{"formula": "Ba2ZrTaS6", "sg": "P21/c", "xc": "HSE06 + SOC", "undoped Seebeck coefficient (best conducting, 300 K) [μV/K]": -9, "undoped Seebeck coefficient (best conducting, 600 K) [μV/K]": -17, "undoped Seebeck coefficient (best conducting, 900 K) [μV/K]": -25, "undoped Seebeck coefficient (second, 300 K) [μV/K]": -10, "undoped Seebeck coefficient (second, 600 K) [μV/K]": -19, "undoped Seebeck coefficient (second, 900 K) [μV/K]": -28}
{"formula": "LaTiAsO2", "sg": "No. 63", "xc": "r2SCAN + SOC", "remark": "The undoped crystal's own electrons and holes change the coefficient by 10 μV/K or more up to 10¹⁹ per cm³ at 300 K, up to 10²⁰ at 600 K and up to 10²⁰ at 900 K, and the second set's often at heavier doping and lower temperature too. Those values, of which some even have their sign reversed, hang on the overlap, and on giving electrons and holes the same relaxation time. r2SCAN can close a real gap. HSE06 gives these bands a gap of 0.04 eV", "undoped Seebeck coefficient (a, 300 K) [μV/K]": -77, "undoped Seebeck coefficient (a, 600 K) [μV/K]": -86, "undoped Seebeck coefficient (a, 900 K) [μV/K]": -75, "undoped Seebeck coefficient (b, 300 K) [μV/K]": 32, "undoped Seebeck coefficient (b, 600 K) [μV/K]": 20, "undoped Seebeck coefficient (b, 900 K) [μV/K]": 21}